Ta3W2Mo (space group P4/mmm) by r2SCAN → distance to the convex hull 9 meV atom⁻¹, atomisation energy per atom 7.71 eV/atom, density of states at the Fermi energy 0.72 per eV per atom, Sommerfeld parameter γ from the bare DOS at EF 10.14 mJ/(mol K²), density 16.64 g cm⁻³, spin-orbit-corrected formation energy per atom -0.135 eV/atom